First-principles data

La₈CoRu₂ [C2/m, monoclinic]; r²SCAN; density of electronic states at εF: 0.96 per eV per atom
Sr₄Cu₂WMoO₁₂ [P4/m, tetragonal]; r²SCAN; rms vibrational amplitude of molybdenum in the c direction at 298 K: 0.065 angstrom; √⟨u_⊥c²⟩ of Mo at 298 K: 0.061 angstrom; rms vibrational amplitude of oxygen in the c direction at 298 K: 0.105 angstrom; √⟨u_⊥c²⟩ of O at 298 K: 0.091 angstrom
Nd2MgFeO6 [P21/c]; r2SCAN+U; energy separation to the next valence band of the same spin: 0.00 eV
xilingolite (Pb₃Bi₂S₆), calculated at 300 K; r2SCAN+rVV10; cutoff frequency for 50% of the phonon heat transport: 31 1/cm; cutoff frequency for 90% of the phonon heat transport: 135 1/cm
Ti₄ON₃ [Pm-3m, cubic]; r²SCAN; Ti root mean square displacement (1D RMSD) at 298 K: 0.065 angstrom; O root mean square displacement (1D RMSD) at 298 K: 0.067 angstrom; N root mean square displacement (1D RMSD) at 298 K: 0.059 angstrom
brookite-structured TiO₂(110) covered by Cu(111); r2SCAN+rVV10 (remark: this method failed a lab check: a work of adhesion's change between two substrates); W_sep: 0.770 J/m²; work of adhesion (capped at twice the metal surface energy): 0.767 J/m²; equilibrium wetting angle θeq: 126 degrees
LiPaS3 [C2/m]; r2SCAN+rVV10; Vzz(Li): 0.029 ×10²¹ V/m²; asymmetry parameter of the electric field gradient at Li: 0.35; modulus of the lithium nuclear quadrupole coupling e²Qq/h: 0.028 MHz; highest-frequency Li NQR line: 0.015 MHz; Vzz(Pa): 10.6 ×10²¹ V/m²; asymmetry parameter of the electric field gradient at Pa: 0.04
Hf₄MnIr₂ [R-3m, rhombohedral]; r²SCAN; abs. cross section per particle volume (small sphere in water, 400–700 nm): 11 μm²/μm³; abs. cross section per particle volume (small sphere in water, 700–1350 nm): 6.4 μm²/μm³
Zn(NH3)CO3 [Pna21]; r2SCAN+rVV10; slope of Eg versus pressure: 64.4 meV/GPa; calculated V(dE_g/dV): -1.46 eV; calculated dE_g^dir/d ln V: -1.46 eV; K: 22.6 GPa
R-3m Bi4Se3(0001) on R-3c CaCO3(0001); r2SCAN+rVV10 (remark: this method failed a lab check: work of separation); W_sep: 0.230 J/m²
SrCa₂O₃ [P-3m1, trigonal]; the RPA on formation and cohesion (on r2SCAN's orbitals); RPA formation energy: -3.15 eV per atom; cohesive energy E_coh from ACFDT-RPA: 5.15 eV per atom
Sr₄In₃Si [Pmm2, orthorhombic]; r²SCAN; strontium 4d density of states at the Fermi energy per eV per strontium atom: 0.21; indium 5s density of states at the Fermi energy per eV per indium atom: 0.010; indium 5p density of states at the Fermi energy per eV per indium atom: 0.35; silicon 3p density of states at the Fermi energy per eV per silicon atom: 0.16
Y4Mg3Fe [P4/mmm]; r²SCAN; interband part of Im ε(ω) at a photon energy of 3 eV: 10; interband part of Im ε(ω) at a photon energy of 5 eV: 5.4
SrTcH₉ [P6₃/mmc, hexagonal]; r²SCAN; Vzz(Sr): -1.55 ×10²¹ V/m²; asymmetry parameter of the electric field gradient at Sr: 0.00; modulus of the strontium nuclear quadrupole coupling e²Qq/h: 11.4 MHz; highest-frequency Sr NQR line: 1.90 MHz; Vzz(Tc): 2.03 ×10²¹ V/m²; asymmetry parameter of the electric field gradient at Tc: 0.00
pyrite-type NiS2 [Pa-3]; HSEsol; bulk elastic modulus: 100 GPa [experimental value: bulk modulus 109 GPa (vaesite, isothermal, linear P-V fit to 4 GPa, static compression)]
Gd3RuO7 [Cmc21], at 300 K; r²SCAN; force from third-order IFCs as % of that from second-order IFCs at classical thermal displacements: 15; percentage contribution of four-phonon processes to the scattering of heat-carrying phonons: 19; percentage contribution of tunneling to thermal conductivity: 25
MnCoGa [I4mm]; PBEsol+DMFT at 600 K with a fixed double counting; proportion of states on the magnetic ions at the poorer edge of the DMFT band gap, defined as 0 if the gap is absent or set by a broad band: 0.00 %
Sr₂Ta₂O₇(010) grown on LaCuOS(102); r2SCAN+rVV10; W_sep: 0.91 J/m²; shortest nearest-neighbor distance across the interface: 2.41 angstrom; interface dipole potential: -0.27 eV
PdCr₂S₄ [Fd-3m, cubic]; r²SCAN; reflectivity (450 nm): 36 %; reflectivity (550 nm): 33 %; reflectivity (633 nm): 29 %; reflectivity (650 nm): 28 %
Au₂B [P6₃/mmc, hexagonal], using the Pt₂B cell parameters; PBEsol; DOS within ~0.2 eV of EF: 0.303 states/eV per atom; polarization-averaged intraband plasma energy: 7.453 eV; ωp (basal plane): 6.761 eV; c-axis unscreened plasma energy: 8.673 eV; product of resistivity and electron mean free path, averaged over directions: 8.854 10⁻¹⁶ Ω m²; bulk resistivity × MFP, basal plane: 9.584 10⁻¹⁶ Ω m²
Sc₂AsO [R-3m, rhombohedral]; r²SCAN; dNN(Sc–O): 2.37 angstrom; dNN(Sc–As): 2.62 angstrom
Pb₂ZrTiO₆ [P4/mmm, tetragonal]; evGW0@PBEsol; calculated energy gap: 2.63 eV
Ca₂V₃O₈ [C2/m, monoclinic]; Boltzmann equation in r2SCAN+U+rVV10; proportion of κ_lat due to intermode phonon tunnelling at 300 K (Boltzmann transport, r²SCAN+U): 8.69 %; average frequency-normalised phonon broadening at 300 K from r2SCAN+U Boltzmann transport calculations: 3.13 %
CdCr₂PaO₈ [I-4m2, tetragonal]; r2SCAN+U; magnetic moment on the protactinium atom: 0.10 μ_B
Hf₄C₂BiSb [P-6m2, hexagonal]; r²SCAN; density of electronic states at εF: 0.39 per eV per atom
MnNbVO₆ [Pca2₁, orthorhombic]; HSE06; max. abs. magnetic moment per Mn atom (within atomic spheres): 4.15 μ_B; max. abs. magnetic moment per V atom (within atomic spheres): 0.16 μ_B
Cs₂AgCu₂F₇ [I4/mmm, tetragonal]; r²SCAN; dNN(Cu–F): 1.87 angstrom; dNN(Ag–F): 2.76 angstrom; dNN(Cs–F): 2.97 angstrom
Ba₄LaO₅ [I4, tetragonal]; r²SCAN; degree of elongation of the equilibrium particle shape: 1; flatness of the Wulff polyhedron: 1.01; dominant facet family's share of the equilibrium crystal shape (ECS) area: 54 %; weighted surface energy γ̄ (Wulff shape): 0.44 J/m²; E_f of a 5 nm nanoparticle: -2.755 eV per atom; sphericity (Wulff construction): 0.88
W₃Mo₃Al₂ [R32, rhombohedral]; r²SCAN; calculated energy gap: 0.00 eV
Sr₁₂Cu₆In [Im-3, cubic]; r²SCAN; mean Bader atomic volume of strontium: 27.7 Å³; mean Bader atomic volume of copper: 39.0 Å³; mean Bader atomic volume of indium: 77.3 Å³
ScTa₂O₆ [P321, trigonal]; r²SCAN; dNN(Ta–O): 1.96 angstrom; dNN(Sc–O): 2.10 angstrom
BaSc(AsO4)2 [C2/m]; r²SCAN; number of electrons in occupied 4p states per As atom: 1.1; occupied As 4p band center relative to the valence band maximum: -4.42 eV; number of electrons in occupied 2p states per O atom: 5.0; occupied O 2p band center relative to the valence band maximum: -2.13 eV